Computed values

r2SCAN gives PaTlRb2F8 (I-4m2) an electrons per atom (filled shells, Rb 4p) of 6.0, a band centre from the valence band top (filled shells, Rb 4p) of -7.73 eV, an electrons per atom (filled shells, Tl 6s) of 1.9, a band centre from the valence band top (filled shells, Tl 6s) of -1.43 eV, an electrons per atom (filled shells, Tl 6p) of 0.4 and a band centre from the valence band top (filled shells, Tl 6p) of -2.88 eV.
r2SCAN predicts that FeZr3Hf3Te2 (P-62m) has a states at the Fermi level per eV per atom of its element (Hf 5d) of 0.65, a states at the Fermi level per eV per atom of its element (Zr 4d) of 0.72, a states at the Fermi level per eV per atom of its element (Fe 3d) of 0.56, a states at the Fermi level per eV per atom of its element (Te 5s) of 0.009 and a states at the Fermi level per eV per atom of its element (Te 5p) of 0.038.
r2SCAN predicts that RbYSe2O6 (Pnma) has an electronic permittivity of 2.93, an ionic permittivity of 5.02, a refractive index of 1.71, a birefringence of 0.106, a reflectance below the gap of 0.069 and an electronic polarisability of 16.5 Å³ per formula unit.
r2SCAN predicts that Al2Ag2GeS6 (C2/m) has an energy of formation of -0.68 eV per atom.
r2SCAN gives GaInNi4La2 (P-3m1) a mean Bader charge (La) of 1.40 e, a mean Bader charge (Ni) of -0.63 e, a mean Bader charge (In) of -0.08 e and a mean Bader charge (Ga) of -0.20 e.
HSE06 gives the C–C complex (C(O)–C(O)) in corundum (aluminium oxide) (remark: a level of C_O–C_O may be missing) a metastable transition level above valence band (+3/+2) of 0.72 eV, a metastable transition level below conduction band (+3/+2) of 7.39 eV, a metastable transition level above valence band (-2/-3) of 6.26 eV and a metastable transition level below conduction band (-2/-3) of 1.84 eV.
r2SCAN predicts that V3TiB4 (Pmm2) has a mean Bader basin volume (Ti) of 8.7 Å³, a mean Bader basin volume (V) of 9.3 Å³ and a mean Bader basin volume (B) of 9.5 Å³.
r2SCAN gives Al11ZnLaO19 (P63mc) a highest phonon frequency of 882 cm-1, a mean phonon frequency of 474 cm-1, a Debye temperature of the mean phonon frequency of 908 K, a widest phonon gap of 12 cm-1, a zero point energy of 88.1 meV/atom and an isochoric specific heat at 298 K of 0.648 J/(g K).